r2SCAN meta-GGA run on Ra4ScWReO12 in R3m finished: Sc 3d orbital occupancy per atom = 1.2, band center ε_3d − E_VBM of occupied Sc states = -2.17 eV, W 5d orbital occupancy per atom = 3.1, band center ε_5d − E_VBM of occupied W states = -3.69 eV, Re 5d orbital occupancy per atom = 3.8, band center ε_5d − E_VBM of occupied Re states = -4.85 eV
DFT (PBEsol) run on rhombohedral Al2PtCa in R3m, rhombohedral, keeping the BaPtAl2 lattice finished: room-temperature resistivity = 23 μΩ-cm
HSE06 hybrid DFT run on CuAu-type GaInAs2, sulfur-silicon pair (SAs–SiGa), ordered alloy structure finished: complex binding energy for Fermi level at the valence band maximum (> 0 is attractive) = -0.52 eV, complex binding energy for Fermi level in the middle of the gap (> 0 is attractive) = -0.52 eV, complex binding energy for Fermi level at the conduction band minimum (> 0 is attractive) = -0.52 eV, complex binding energy for neutral pair from neutral constituents (> 0 is attractive) = -0.52 eV
r²SCAN+D3(BJ) run on NbTaCSe2, atomically thin sheet, bilayer, 0° twist, Se atop Se finished: bilayer binding energy = 0.364 J/m²
HSE06 hybrid DFT run on monoclinic GaCl (gallium monochloride) in C2/m, monoclinic finished: calculated monolayer band gap = 1.49 eV
r2SCAN meta-GGA run on orthorhombic Rh5NiHf6 in Immm, orthorhombic finished: ΔHf = -0.8 eV per atom
r2SCAN meta-GGA run on Na5Nd4Ge4O16F in I-4 (remark: signs depend on the cell's orientation) finished: electronic EO coefficient r63^el = -0.01 pm/V, electronic EO coefficient r41^el = -0.01 pm/V, electronic EO coefficient r13^el = 0.13 pm/V, electronic EO coefficient r51^el = 0.12 pm/V
r²SCAN+rVV10 with HSE06 band edges run on monoclinic TiBa2S4 in P21/m, monoclinic, phosphorus on the sulfur site (PS), 2e site (0.63, 0.25, 0.95) finished: ZPL position for electron capture by a center of charge 0 = 1.88 eV, Franck-Condon shift dFC for capture of an electron by a center of charge 0 = 0.62 eV, avg. phonon energy (e⁻ capture at q = 0) = 28 meV, Huang–Rhys factor (lower bound) for electron capture in the 0 charge state = 22.1, classical ΔEb for nonradiative electron capture at charge 0 = 0.64 eV, Eem (radiative e⁻ capture, initial charge 0) = 1.26 eV